- K3Cu2Br7 (space group I4/mmm, no. 139): r2SCAN+U+rVV10 reflectance (450 nm) 1 %, reflectance (550 nm) 5 %, reflectance (633 nm) 11 %, reflectance (650 nm) 18 %
- Ti2Ni9Ge (space group P4/mmm, no. 123): r²SCAN reflectance (450 nm) 63 %, reflectance (550 nm) 62 %, reflectance (633 nm) 66 %, reflectance (650 nm) 68 %
- La8PtGa2 (space group C2/m, no. 12): r²SCAN reflectance (450 nm) 63 %, reflectance (550 nm) 65 %, reflectance (633 nm) 64 %, reflectance (650 nm) 64 %
- TaRhGa (space group P-6m2, no. 187): r²SCAN reflectance (450 nm) 57 %, reflectance (550 nm) 55 %, reflectance (633 nm) 55 %, reflectance (650 nm) 55 %
- Y2RuPtAl4 (space group Amm2, no. 38): r²SCAN reflectance (450 nm) 49 %, reflectance (550 nm) 51 %, reflectance (633 nm) 55 %, reflectance (650 nm) 56 %
- Pt8Au (space group Immm, no. 71): r²SCAN reflectance (450 nm) 69 %, reflectance (550 nm) 75 %, reflectance (633 nm) 77 %, reflectance (650 nm) 78 %
- AsTe (space group P-1): r2SCAN+rVV10 reflectance (450 nm) 43 %, reflectance (550 nm) 40 %, reflectance (633 nm) 43 %, reflectance (650 nm) 43 %
- NbMo2B4 (space group Immm, no. 71): r²SCAN reflectance (450 nm) 50 %, reflectance (550 nm) 63 %, reflectance (633 nm) 71 %, reflectance (650 nm) 72 %
- BaAg2Sn2 (space group I4/mmm, no. 139): r²SCAN reflectance (450 nm) 50 %, reflectance (550 nm) 44 %, reflectance (633 nm) 43 %, reflectance (650 nm) 43 %
- Rh2CuSn (space group P4/mmm, no. 123): r²SCAN reflectance (450 nm) 51 %, reflectance (550 nm) 51 %, reflectance (633 nm) 53 %, reflectance (650 nm) 53 %
- Y2TiIr4Ge3 (space group P-4m2): r²SCAN reflectance (450 nm) 47 %, reflectance (550 nm) 46 %, reflectance (633 nm) 44 %, reflectance (650 nm) 44 %
- LiMgPb2 (space group P4/mmm, no. 123): r²SCAN reflectance (450 nm) 73 %, reflectance (550 nm) 91 %, reflectance (633 nm) 94 %, reflectance (650 nm) 94 %